First-principles data

## BiVTa2 [No. 8]
r2SCAN+rVV10 results
energy of formation: 0.02 eV per atom

## AuLaBaTe3 [No. 62]
r2SCAN+rVV10 results
energy of formation: -1.52 eV per atom

## Ni3Pd3In2Sn4 [Imm2]
optB88-vdW results
remark: doubtful: it includes the strain energy of another functional's geometry
energy of formation: -0.30 eV per atom

## Al3Ta2Hf3 [No. 193], spin polarisation off
r²SCAN results
energy of formation: -0.38 eV per atom

## IrNi6Cr [No. 139]
r²SCAN results
energy of formation: -0.01 eV per atom

## CrP2Se6 [R3]
r2SCAN+rVV10 results
energy of formation: -0.28 eV per atom

## Sb3GaP4 [No. 156]
HSE06 results
energy of formation: 0.07 eV per atom

## AlY2 [No. 63]
r²SCAN results
energy of formation: -0.29 eV per atom

## Cr9W4 [No. 166]
r²SCAN results
energy of formation: 0.26 eV per atom

## Sn5Zr3O16 [No. 65]
r²SCAN results
energy of formation: -2.54 eV per atom

## Co10RhIr5 [No. 21]
optPBE-vdW results
remark: doubtful: it includes the strain energy of another functional's geometry
energy of formation: 0.06 eV per atom

## Mg6S5Se [No. 21]
PET-OMat-S (machine-learned potential) results
energy of formation: -1.39 eV per atom

## Ag2CdGeSe3S [Cm]
r²SCAN results
energy of formation: -0.39 eV per atom

## ordered PtS1.5Te0.5 [No. 156]
BEEF-vdW results
remark: doubtful: it relaxed to a cell whose proportions differ from the given one's by over 8%
energy of formation: -0.30 eV per atom

## RhAlBaO4 [No. 148]
r²SCAN results
energy of formation: -2.34 eV per atom

## BaSrCu6Si2 [P21/m], 2 + 2 superlattice
r²SCAN results
energy of formation: -0.17 eV per atom

## Ir2Nb [No. 191]
TPSS results
energy of formation: -0.29 eV per atom

## Mg2Rh5B4 [Fmmm]
r²SCAN results
energy of formation: -0.46 eV per atom

## KBiMgIrO6 [R3]
HSE06 results
energy of formation: -1.30 eV per atom

## AuZr3S [No. 63]
r²SCAN results
energy of formation: -1.02 eV per atom

## Li6TiY2 [No. 191]
r²SCAN results
remark: doubtful: it includes the strain energy of another functional's geometry
energy of formation: 0.27 eV per atom

## Zn5Pt5Sr2 [No. 47]
r²SCAN results
energy of formation: -0.69 eV per atom

## PtSSe [No. 160], R3m ordered phase, 12% dissimilar pairs
HSE06+D3(BJ) results
remark: doubtful: it includes the strain energy of another functional's geometry
energy of formation: -0.45 eV per atom

## Ni7V [No. 187]
RPA@PBEsol results
remark: doubtful: it includes the strain energy of another functional's geometry
energy of formation: -0.05 eV per atom